{"compound": "P4/mmm MnIr(112) on Fd-3m SrPd2(110)", "method": "r2SCAN+rVV10", "work of separation [J/m²]": 3.48, "shortest distance across [Å]": 2.62, "contact potential [eV]": 0.47}
{"compound": "cubic ZrB₁₂(100) on rhombohedral Sb₂Te₃(0001)", "method": "r2SCAN+rVV10", "remark": "this method failed a lab check: work of separation", "work of separation [J/m²]": 0.837}
{"compound": "hexagonal NbSe₂(0001) on hexagonal Nb₂AlC(101̄0), lattice match 3", "method": "r2SCAN+rVV10", "work of separation [J/m²]": 1.38, "shortest distance across [Å]": 2.59, "contact potential [eV]": 1.68}
{"compound": "CaCO₃(101̄4) with a Rh(111) overlayer", "method": "r2SCAN+rVV10", "remark": "this method failed a lab check: a work of adhesion's change between two substrates", "work of separation [J/m²]": 0.81, "work of adhesion (at most twice the metal's surface energy) [J/m²]": 0.81, "contact angle [degrees]": 134}
{"compound": "MoC(101̄1) with a Re(0001) overlayer", "method": "r2SCAN+rVV10", "work of separation [J/m²]": 4.62, "work of adhesion (at most twice the metal's surface energy) [J/m²]": 4.62, "contact angle [degrees]": 63.8, "spacing [Å]": 2.14}
{"compound": "cubic ZrRu(100) on rhombohedral LiCoO₂(101̄4)", "method": "r2SCAN+rVV10", "remark": "this method failed a lab check: work of separation", "work of separation [J/m²]": 3.79}
{"compound": "hexagonal MoSe₂(0001) on tetragonal KGa₃(110)", "method": "r2SCAN+rVV10", "work of separation [J/m²]": 0.39, "shortest distance across [Å]": 3.15, "interface dipole [eV]": 1.39}
{"compound": "NbC(110) with an AgMg(110) overlayer", "method": "r2SCAN+rVV10", "work of separation [J/m²]": 3.31, "work of adhesion (at most twice the metal's surface energy) [J/m²]": 2.18, "contact angle [degrees]": 0, "spacing [Å]": 2.15}
{"compound": "orthorhombic LaScO₃(001) on orthorhombic CaZrO₃(001)", "method": "r2SCAN+rVV10", "work of separation [J/m²]": 2.98, "shortest distance across [Å]": 2.10, "interface dipole [eV]": -0.0431}
{"compound": "tetragonal MgF₂(110) on orthorhombic SrZnO₂(001)", "method": "r2SCAN+rVV10", "work of separation [J/m²]": 1.07, "shortest distance across [Å]": 2.01, "interface dipole [eV]": 1.43}
{"compound": "rhombohedral KTbS₂(101̄1) on cubic Si(100)", "method": "r2SCAN+rVV10", "work of separation [J/m²]": 1.06, "shortest distance across [Å]": 2.21, "interface dipole [eV]": -2.05}
{"compound": "Al-terminated Nb₂AlC(0001) with a Tl(0001) overlayer", "method": "r2SCAN+rVV10", "work of separation [J/m²]": 1.43, "work of adhesion (at most twice the metal's surface energy) [J/m²]": 0.94, "contact angle [degrees]": 0, "spacing [Å]": 2.56}
{"compound": "P42/mnm SnO2(110) on Pmn21 AgCd2GaS4(100)", "method": "r2SCAN+rVV10", "work of separation [J/m²]": 1.08, "shortest distance across [Å]": 1.92, "interface dipole [eV]": 0.233}
{"compound": "C2/c SrSiO3(11-1) on Fd-3m Gd2Sn2O7(110)", "method": "r2SCAN+rVV10", "work of separation [J/m²]": 1.10, "shortest distance across [Å]": 2.13, "interface dipole [eV]": -0.226}
{"compound": "Fm-3m ScSb(100) on Pm-3m FeCo(110)", "method": "r2SCAN+rVV10", "work of separation [J/m²]": 2.46, "shortest distance across [Å]": 2.50, "contact potential [eV]": -0.750}
{"compound": "R-3m Bi2Te2Se(0001) on R-3m Sb2Te3(0001)", "method": "r2SCAN+rVV10", "work of separation [J/m²]": 0.318, "shortest distance across [Å]": 3.92}
{"compound": "Pna21 BiInO3(110) on P21/c NdSe2(100)", "method": "r2SCAN+rVV10", "work of separation [J/m²]": 0.677, "shortest distance across [Å]": 2.27, "interface dipole [eV]": -1.61}
{"compound": "Ru(0001) on TaN(10−10) (tungsten carbide structure)", "method": "r2SCAN+rVV10", "work of separation [J/m²]": 2.80, "work of adhesion (at most twice the metal's surface energy) [J/m²]": 2.80, "contact angle [degrees]": 97.9, "spacing [Å]": 1.97}
{"compound": "hexagonal WB₂(0001) on NiAs-type RhTe(101̄1)", "method": "r2SCAN+rVV10", "work of separation [J/m²]": 3.15, "shortest distance across [Å]": 2.51, "contact potential [eV]": 0.385}
{"compound": "Ta₂O₅(111) with a Co(0001) overlayer", "method": "r2SCAN+rVV10", "remark": "this method failed a lab check: a work of adhesion's change between two substrates", "work of separation [J/m²]": 1.23, "work of adhesion (at most twice the metal's surface energy) [J/m²]": 1.23, "contact angle [degrees]": 121}
{"compound": "I41md NbAs(103) on C2/m Al2O3(100)", "method": "r2SCAN+rVV10", "remark": "this method failed a lab check: work of separation", "work of separation [J/m²]": 0.358}
{"compound": "F-43m ZnTe(110) on Fm-3m PbTe(100)", "method": "r2SCAN+rVV10", "work of separation [J/m²]": 0.251, "shortest distance across [Å]": 2.73, "interface dipole [eV]": 0.399}
{"compound": "cubic CeO₂(111) on rhombohedral MgPSe₃(0001)", "method": "r2SCAN+rVV10", "work of separation [J/m²]": 0.411, "shortest distance across [Å]": 3.39, "interface dipole [eV]": 0.412}
{"compound": "B2 HoMg(100) on cubic ScAl₃(100)", "method": "r2SCAN+rVV10", "work of separation [J/m²]": 2.57, "shortest distance across [Å]": 2.93, "contact potential [eV]": -1.36}